First-principles data

russellite WBi2O6, carbon-on-oxygen substitution (C(O)), crystallographic site 4a located at 0.23, 0.27, 0.85 | r²SCAN with HSE06 band edges | ZPL energy for hole capture by the +3 charge state: 2.04 eV | E_rel (h⁺ capture at q = +3): 0.47 eV | average vibrational quantum for hole capture by a center of charge +3: 66 meV | classical hole capture barrier (q = +3): 1.30 eV | emission maximum assuming radiative hole capture by a center of charge +3: 1.57 eV | emission linewidth at 300 K for hole capture by the +3 charge state: 0.45 eV
Bi2Se2S (#62), tin-on-bismuth substitution (Sn(Bi)), on the 4c site with fractional coordinates (0.01, 0.25, 0.17) | r²SCAN+rVV10 with HSE06 band edges (remark: further charges may be stable) | zero-phonon line for electron capture in charge state 0: 0.89 eV | structural relaxation energy after a defect of charge 0 captures an electron: 0.27 eV | average phonon energy for electron capture in charge state 0: 23 meV | lower bound on the HR factor for electron capture at charge 0: 11.7 | classical ΔE_b for nonradiative electron capture at charge 0: 0.35 eV | emission maximum assuming radiative electron capture by a center of charge 0: 0.62 eV
MgAgAsO4 (#82), silicon-on-arsenic substitution (Si(As)) | r²SCAN with HSE06 band edges (remark: further charges may be stable) | zero-phonon line for electron capture in charge state 0: 1.47 eV | structural relaxation energy after a defect of charge 0 captures an electron: 1.17 eV | average phonon energy for electron capture in charge state 0: 52 meV | classical ΔE_b for nonradiative electron capture at charge 0: 0.02 eV
T-YTaO4 (I41/a), Y on Ta's site | r²SCAN with HSE06 band edges (remark: further charges may be stable) | zero-phonon line for electron capture in charge state -1: 4.84 eV | structural relaxation energy after a defect of charge -1 captures an electron: 1.41 eV | average phonon energy for electron capture in charge state -1: 53 meV | lower bound on the HR factor for electron capture at charge -1: 26.5 | classical ΔE_b for nonradiative electron capture at charge -1: 2.09 eV | emission maximum assuming radiative electron capture by a center of charge -1: 3.43 eV
Sr2In2O5 (C2/m), interstitial O | r²SCAN with HSE06 band edges | ZPL energy for hole capture by the -1 charge state: 2.08 eV
ScY2N3 (#164), nitrogen vacancy (V(N)), 2d site at (1/3, 2/3, 0.85) | r²SCAN with HSE06 band edges (remark: further charges may be stable; Its formation energy is below zero at every Fermi level, so either the crystal takes up this defect in bulk, or a competing phase that would limit it isn't listed) | zero-phonon line for electron capture in charge state +3: 0.71 eV | structural relaxation energy after a defect of charge +3 captures an electron: 0.45 eV | average phonon energy for electron capture in charge state +3: 54 meV | lower bound on the HR factor for electron capture at charge +3: 8.3 | classical ΔE_b for nonradiative electron capture at charge +3: 0.04 eV